First-principles data

1. BiCd2HoO6 (#146): r2SCAN shifted to the HSE06 gap refractive index at long wavelengths 2.11, electronic permittivity 4.44, refractive index at 589 nm 2.20, birefringence at long wavelengths 0.045, birefringence at 589 nm 0.047, onset of direct absorption at 1 per μm 3.10 eV